Calculated properties

At the r2SCAN+rVV10 level, In4S3 (Pnnm) shows a highest phonon frequency of 311 cm-1, a mean phonon frequency of 148 cm-1, a Debye temperature of the mean phonon frequency of 283 K, a widest phonon gap of 19 cm-1, a zero point energy of 27.5 meV/atom and an isochoric specific heat at 298 K of 0.297 J/(g K).

At the r2SCAN meta-GGA level, HoBi<sub>2</sub>O<sub>4</sub>I (P4/mmm) shows a highest phonon frequency of 570 cm-1, a mean phonon frequency of 245 cm-1, a Debye temperature of the mean phonon frequency of 471 K, a widest phonon gap of 0 cm-1, a zero point energy of 45.6 meV/atom and an isochoric specific heat at 298 K of 0.222 J/(g K).

At the r2SCAN+rVV10 level, WMoTe<sub>2</sub>Se<sub>2</sub> (P3m1) shows a highest phonon frequency of 325 cm-1, a highest longitudinal phonon frequency at gamma of 325 cm-1, a mean phonon frequency of 173 cm-1, a Debye temperature of the mean phonon frequency of 331 K, a widest phonon gap of 13 cm-1 and a zero point energy of 32.1 meV/atom.

At the r2SCAN meta-GGA level, ordered Cd<sub>0.25</sub>Zn<sub>0.75</sub>O (P3m1) shows a highest phonon frequency of 581 cm-1, a highest longitudinal phonon frequency at gamma of 581 cm-1, a mean phonon frequency of 298 cm-1, a Debye temperature of the mean phonon frequency of 571 K, a widest phonon gap of 108 cm-1 and a zero point energy of 55.4 meV/atom.

According to r2SCAN+rVV10, rubidium sodium lead arsenide (RbNaPb<sub>2</sub>As<sub>2</sub>) (P3m1) has a highest phonon frequency of 191 cm-1, a mean phonon frequency of 105 cm-1, a Debye temperature of the mean phonon frequency of 202 K, a widest phonon gap of 11 cm-1, a zero point energy of 19.5 meV/atom and an isochoric specific heat at 298 K of 0.217 J/(g K).

According to r2SCAN+rVV10, rubidium magnesium iodide (RbMgI<sub>3</sub>) (Pnma) has a highest phonon frequency of 263 cm-1, a highest longitudinal phonon frequency at gamma of 263 cm-1, a mean phonon frequency of 94 cm-1, a Debye temperature of the mean phonon frequency of 180 K, a widest phonon gap of 31 cm-1 and a zero point energy of 17.4 meV/atom.

According to r2SCAN+rVV10, Te<sub>4</sub>O<sub>9</sub> (R-3) has a highest phonon frequency of 815 cm-1, a highest longitudinal phonon frequency at gamma of 810 cm-1, a mean phonon frequency of 360 cm-1, a Debye temperature of the mean phonon frequency of 690 K, a widest phonon gap of 65 cm-1 and a zero point energy of 66.9 meV/atom.

At the r2SCAN meta-GGA level, α-Li<sub>3</sub>AlF<sub>6</sub> shows a highest phonon frequency of 737 cm-1, a highest longitudinal phonon frequency at gamma of 737 cm-1, a mean phonon frequency of 350 cm-1, a Debye temperature of the mean phonon frequency of 671 K, a widest phonon gap of 0 cm-1 and a zero point energy of 65.0 meV/atom.

According to r2SCAN+rVV10, ordered MgTe<sub>0.8</sub>Se<sub>0.2</sub> (P3m1) has a highest phonon frequency of 319 cm-1, a highest longitudinal phonon frequency at gamma of 319 cm-1, a mean phonon frequency of 165 cm-1, a Debye temperature of the mean phonon frequency of 316 K, a widest phonon gap of 66 cm-1 and a zero point energy of 30.7 meV/atom.

At the r2SCAN+rVV10 level, ordered CdSe<sub>0.8</sub>S<sub>0.2</sub> (P3m1) shows a highest phonon frequency of 290 cm-1, a mean phonon frequency of 133 cm-1, a Debye temperature of the mean phonon frequency of 255 K, a widest phonon gap of 33 cm-1, a zero point energy of 24.7 meV/atom and an isochoric specific heat at 298 K of 0.262 J/(g K).

According to r2SCAN+U, silver nickel cobalt fluoride (AgNi<sub>2</sub>CoF<sub>8</sub>) (Cmmm) (remark: may be too low, without LO-TO splitting) has a highest phonon frequency of 526 cm-1.

At the r2SCAN meta-GGA level, CaRu2Ge2 (I4/mmm) shows a highest phonon frequency of 285 cm-1, a mean phonon frequency of 184 cm-1, a Debye temperature of the mean phonon frequency of 353 K, a widest phonon gap of 0 cm-1, a zero point energy of 34.2 meV/atom and an isochoric specific heat at 298 K of 0.299 J/(g K).

At the r2SCAN meta-GGA level, BeSnAsP (I2<sub>1</sub>2<sub>1</sub>2<sub>1</sub>) shows a highest phonon frequency of 559 cm-1, a highest longitudinal phonon frequency at gamma of 559 cm-1, a mean phonon frequency of 270 cm-1, a Debye temperature of the mean phonon frequency of 518 K, a widest phonon gap of 114 cm-1 and a zero point energy of 50.2 meV/atom.

At the r2SCAN+rVV10 level, ZrP<sub>2</sub>S<sub>6</sub> (Fdd2) shows a highest phonon frequency of 619 cm-1.

At the r2SCAN+U level, cobalt indium gallium oxide (CoInGaO<sub>4</sub>) (Imma) shows a highest phonon frequency of 687 cm-1, a mean phonon frequency of 345 cm-1, a Debye temperature of the mean phonon frequency of 662 K, a widest phonon gap of 17 cm-1, a zero point energy of 64.2 meV/atom and an isochoric specific heat at 298 K of 0.442 J/(g K).

At the r2SCAN meta-GGA level, Sr2Pt3O9 (I23) (remark: may be too low, without LO-TO splitting) shows a highest phonon frequency of 669 cm-1.

At the r2SCAN+rVV10 level, copper scandium telluride (CuScTe<sub>2</sub>) (R3m) (remark: may be too low, without LO-TO splitting) shows a highest phonon frequency of 279 cm-1.

According to r2SCAN meta-GGA, gadolinium osmium oxide (Gd<sub>6</sub>OsO<sub>12</sub>) (R-3) (remark: may be too low, without LO-TO splitting) has a highest phonon frequency of 730 cm-1.

According to r2SCAN+U, Li2BaMnV2O8 (P-3) has a highest phonon frequency of 932 cm-1, a highest longitudinal phonon frequency at gamma of 924 cm-1, a mean phonon frequency of 378 cm-1, a Debye temperature of the mean phonon frequency of 726 K, a widest phonon gap of 278 cm-1 and a zero point energy of 70.4 meV/atom.